First-principles data

Q: What does SevenNet-0 (machine-learned potential) give for V2CSn (R-3m)?
A: The unit cell volume (hexagonal axes, Z = 3) is 160.4 Å³.

Q: What does r2SCAN+rVV10 give for TbIn4Te5 (R-3m)?
A: The unit cell volume (hexagonal axes, Z = 3) is 941.7 Å³.

Task: estimate the GAM result for MgAl2O4 (magnesium aluminium oxide) (Imma).
Answer: unit cell volume (Z = 4) 267.1 Å³

Task: estimate the BLYP result for cubic sodium wolframate.
Answer: conventional cell volume (Z = 8) 808.1 Å³

Task: estimate the r2SCAN+rVV10 result for NaB (P6_3/mmc).
Answer: unit-cell volume (4 atoms) 59.47 Å³ and volume per atom 14.87 Å³

Task: estimate the SevenNet-0 (machine-learned potential) result for HfZrGe2O8 (I-4).
Answer: volume of the unit cell (24 atoms) 256.4 Å³

Task: estimate the DFT-r2SCAN result for SrP2O6 (strontium metaphosphate) (C2).
Answer: unit-cell volume (18 atoms) 255.6 Å³

Q: What does DFT-PBEsol give for MgCd3Zn2Se6 (P3m1)?
A: The unit cell volume (Z = 1) is 310.9 Å³.

Q: What does DFT-PBEsol give for Pb3ZrTi2O9 (Pmm2)?
A: The cell volume V (Z = 1) is 199.7 Å³.

Task: estimate the r2SCAN+D3(BJ) result for Sr4SiGeO8 (F222).
Answer: volume of the conventional unit cell 862.3 Å³ and number of formula units Z 4

Task: estimate the DFT-PBE result for ErNi2Pb (Pnma).
Answer: volume of the conventional unit cell (Z = 4) 302.4 Å³ and volume per atom 18.90 Å³

Task: estimate the MACE-MPA-0 (machine-learned potential) result for Zr2PdLi3Al2 (P3m1).
Answer: unit cell volume (Z = 1) 138.3 Å³ and volume per atom 17.29 Å³

Q: What does r2SCAN+D3(BJ) give for hexagonal Sb2Te?
A: The cell volume V is 285.4 Å³ and the number of atoms in the cell is 9.

Q: What does DFT-HSE06 give for BaLaMoReO6 (C2/m)?
A: The cell volume (40 atoms) is 525.6 Å³.

Q: What does DFT (LDA) give for NaBaSrO6I (F-43m)?
A: The cell volume is 532.7 Å³ and the number of formula units Z is 4.

Q: What does DFT-PBEsol give for In3P2Sb (I-4m2)?
A: The unit-cell volume is 339.1 Å³ and the number of formula units Z is 2.

Task: estimate the DFT-r2SCAN result for CaCuHg2F8 (P-1).
Answer: volume of the unit cell (12 atoms) 163.1 Å³

Q: What does r2SCAN+D3(BJ)-ATM give for C5H6N2O5 (P-1)?
A: The unit cell volume (36 atoms) is 326.3 Å³.

Q: What does DFT-PBEsol give for InGeTe3 (P2_1/m)?
A: The conventional cell volume (10 atoms) is 298.8 Å³ and the volume per atom is 29.88 Å³.

Q: What does DFT-PBEsol give for LaAg2Al (Fm-3m)?
A: The cell volume V (Z = 4) is 341.4 Å³ and the volume per atom is 21.34 Å³.

Task: estimate the DFT-PBEsol result for Ag2HgSiS3Te (Cm).
Answer: volume of the conventional unit cell (16 atoms) 375.4 Å³

Task: estimate the PET-OMAD-S (machine-learned potential) result for cubic perovskite potassium bismuthate.
Answer: volume of the unit cell (Z = 1) 74.68 Å³

Q: What does PET-OMat-S (machine-learned potential) give for La2Cu5Au (Amm2)?
A: The volume of the unit cell (16 atoms) is 315.0 Å³.

Task: estimate the DFT (LDA) result for RbAlP (C2/m).
Answer: unit cell volume 290.6 Å³, number of formula units Z 4 and volume per atom 24.22 Å³